First-principles data

| formula | space group | functional | result |
|---|---|---|---|
| orthorhombic VIr3 | Pmmn, orthorhombic | DFT (LDA) | unit cell volume (Z = 2) 108.1 Å³ |
| Al4TeSe2S | P3m1 | SevenNet-l3i5+D3(BJ) (machine-learned potential) | unit cell volume 207.6 Å³; number of formula units Z 1 |
| rhombohedral CsBrF6 | R-3, rhombohedral | PBE+D3(BJ) | unit cell volume (hexagonal axes, Z = 3) 446.1 Å³; volume per atom 18.59 Å³ |
| orthorhombic CuAlGaO4 | Imma, orthorhombic | DFT-PBEsol | unit cell volume (28 atoms) 275.8 Å³ |
| LuIr3 | R-3m | DFT-PBE | unit cell volume (hexagonal axes, 36 atoms) 629.6 Å³; volume per atom 17.49 Å³ |
| rhombohedral Ti3O | R32, rhombohedral | GFN1-xTB (tight binding) | unit cell volume (hexagonal axes) 672.5 Å³; number of atoms in the cell 48 |
| tetragonal Mg2PbP2 | P-4m2, tetragonal | DFT-PBE | unit cell volume 111.3 Å³; number of formula units Z 1 |
| zavaritskite (BiOF) | P4/nmm | PBEsol+U | unit cell volume (Z = 2) 90.54 Å³; volume per atom 15.09 Å³ |